Simulation summary

Q: What does DFT (r2SCAN) give for orthorhombic Mg₂Sc₄Zr₃N₉ (Immm, #71) (spin-orbit: if heavy)?
A: The line resistivity at 8 nm linewidth and 300 K (square cross-section, r2SCAN with any spin-orbit coupling correction) is 34.7 uOhm cm.

Q: What does DFT (r2SCAN) give for hexagonal Ti₂SiN (P6₃/mmc, #194)?
A: The line resistivity at 8 nm linewidth and 300 K (square cross-section, r2SCAN with any spin-orbit coupling correction) is 17.5 uOhm cm, the electron transport relaxation time τ_tr at 300 K (Drude model, r2SCAN, incl. any SOC correction) is 15.4 fs, the phonon-limited resistivity at 77 K from the Ziman formula (r2SCAN, including any spin-orbit correction) is 1.14 uOhm cm, the Drude plasma energy at the r2SCAN level, with any correction for the spin-orbit interaction is 4.94 eV, the relative increase in electron-phonon resistivity with temperature at 300 K in r²SCAN (spin-orbit correction included, if any) is 0.434 % per K and the ratio of the largest to the smallest principal resistivity is 4.53.

Q: What does DFT (r2SCAN) give for orthorhombic YZn₁₁Al (Imm2, #44) (spin-orbit: if heavy)?
A: The line resistivity at 8 nm linewidth and 300 K (square cross-section, r2SCAN with any spin-orbit coupling correction) is 17.1 uOhm cm.

Task: estimate the DFT (r2SCAN) result for orthorhombic La₂SiAs (Cmcm, #63).
Answer: line resistivity at 8 nm linewidth and 300 K (square cross-section, r2SCAN with any spin-orbit coupling correction) 65.7 uOhm cm, Drude scattering time τ at 300 K 13.0 fs, phonon-limited resistivity at 77 K from the Ziman formula (r2SCAN, including any spin-orbit correction) 10.75 uOhm cm, ħω_p (r²SCAN) 2.34 eV, relative increase in electron-phonon resistivity with temperature at 300 K in r²SCAN (spin-orbit correction included, if any) 0.363 % per K and resistivity anisotropy ρ_max/ρ_min (r2SCAN, with any spin-orbit correction) 2.59

Task: estimate the DFT (r2SCAN) result for orthorhombic RbAg₃In₂ (Cmcm, #63).
Answer: line resistivity at 8 nm linewidth and 300 K (square cross-section, r2SCAN with any spin-orbit coupling correction) 38.6 uOhm cm, electron transport relaxation time τ_tr at 300 K (Drude model, r2SCAN, incl. any SOC correction) 9.0 fs, phonon-limited resistivity at 77 K from the Ziman formula (r2SCAN, including any spin-orbit correction) 11.20 uOhm cm, Drude plasma energy at the r2SCAN level, with any correction for the spin-orbit interaction 3.34 eV, relative increase in electron-phonon resistivity with temperature at 300 K in r²SCAN (spin-orbit correction included, if any) 0.339 % per K and ratio of the largest to the smallest principal resistivity 10.33